Crystal & Space group & Theory & Result & experimental value \\
\hline
FeRe5B2 & Amm2 & r²SCAN & density 17.50 g/cm³; energy above competing phases 55 meV/atom; cohesive energy 7.01 eV/atom; states at Fermi level 0.56 per eV per atom & - \\
AlZnLiF6 & P312 & r²SCAN & density 3.70 g/cm³; energy above competing phases 39 meV/atom; cohesive energy 4.57 eV/atom & - \\
In3Mn2Li3O8 & C222 & r²SCAN+U & density 5.74 g/cm³; energy above competing phases 10 meV/atom & - \\
Ni3MgO4 & Pm-3m & r²SCAN+U & density 5.99 g/cm³; energy above competing phases -6 meV/atom & - \\
TaIrCo2 & P4/mmm & GGA-PBEsol & density 16.07 g/cm³; mean distance to the nearest neighbour 2.612 Å; lattice constant a 3.720 Å; lattice constant c 3.668 Å; mean distance from the Ir site to its 12 nearest neighbours 2.618 Å & - \\
Pd3Ca & I4/mmm & r²SCAN & density 8.71 g/cm³; energy above competing phases 64 meV/atom; cohesive energy 4.10 eV/atom; states at Fermi level 0.65 per eV per atom & - \\
Ti2O3 & C2/c & r²SCAN+U & density 4.46 g/cm³ & Ti2O3 (R-3c): density = 4.486 g/cm³ (298 K) \\
cesium dibromoiodide (CsIBr2) & Pbam & r²SCAN+rVV10 & density 4.27 g/cm³; cohesive energy 2.39 eV/atom & CsIBr2 (phase not stated): density = 4.25 g/cm³ (orthorhombic) \\
SrCdGeSe4 & Ama2 & r²SCAN+rVV10 & density 5.05 g/cm³; energy above competing phases -22 meV/atom; cohesive energy 3.65 eV/atom & - \\
ordered BaCrSe1.5S0.5 & Pm & GGA-PBE & density 4.82 g/cm³; energy above competing phases 78 meV/atom; cohesive energy 4.09 eV/atom & - \\
Ni2VNbB2 & P21/m & r²SCAN & density 7.68 g/cm³; cohesive energy 6.05 eV/atom; states at Fermi level 0.16 per eV per atom & - \\
α-HgNa & - & r²SCAN & density 7.41 g/cm³; energy above competing phases -20 meV/atom; cohesive energy 1.04 eV/atom; states at Fermi level 0.36 per eV per atom & - \\
HfEuO3 & Pnma & GGA-PBE & density 9.12 g/cm³; energy above competing phases -48 meV/atom; cohesive energy 6.84 eV/atom & - \\
Cs3PO4 & Pnma & r²SCAN & density 4.63 g/cm³; energy above competing phases -178 meV/atom; cohesive energy 4.45 eV/atom & - \\
V4CrIrSi2 & Pm & r²SCAN & density 8.29 g/cm³; cohesive energy 5.39 eV/atom; states at Fermi level 0.583 per eV per atom & - \\
NbSe2I2 & C2/m & r²SCAN+D4 & density 5.43 g/cm³; energy above competing phases -25 meV/atom & - \\
CoSiF6 & C2/m & r²SCAN+U & density 3.54 g/cm³; energy above competing phases 11 meV/atom & - \\
CoSbTe & P213 & r²SCAN & density 8.39 g/cm³; energy above competing phases 43 meV/atom; cohesive energy 3.32 eV/atom & CoSbTe (marcasite type, Pnnm): density = 8.11 g/cm³ (298 K, X-ray density) \\
Heusler GaPd2Sc & - & GGA-PBE & density 8.33 g/cm³; energy above competing phases -43 meV/atom; cohesive energy 4.40 eV/atom; states at Fermi level 0.51 per eV per atom & - \\
Ti2CsCl7 & P2/c & r²SCAN+U+rVV10 & density 3.06 g/cm³; energy above competing phases -18 meV/atom & - \\
FeAs & P4/nmm & r²SCAN & density 5.16 g/cm³; cohesive energy 3.67 eV/atom; states at Fermi level 0.415 per eV per atom & FeAs (Pnma): density = 7.83 g/cm³ \\
Os2BaAsP & P4/mmm & r²SCAN & density 9.90 g/cm³; energy above competing phases 72 meV/atom; cohesive energy 5.55 eV/atom; states at Fermi level 0.40 per eV per atom & - \\
Cs3Bi2Br9 & R3m & r²SCAN+rVV10 & density 4.92 g/cm³; energy above competing phases -21 meV/atom; cohesive energy 2.91 eV/atom & Cs3Bi2Br9 (P-3m1): density = 4.65 g/cm³ \\
CsK2HoP2O8 & P-3m1 & r²SCAN & density 4.28 g/cm³; energy above competing phases -8 meV/atom & - \\